- TiPtS2Se2 [P3m1], -1% uniaxial strain along [1-100]: r2SCAN+D3(BJ) (remark: without LO-TO splitting) highest optical phonon frequency at Γ 350 cm^-1